{"compound": "CsCl-type LiI", "method": "SCAN", "total energy with respect to the NaCl-type structure [meV atom⁻¹]": 303.2}
{"compound": "zinc blende MgSe", "method": "GGA-PBE", "total energy with respect to the NaCl-type structure [meV atom⁻¹]": -15.28}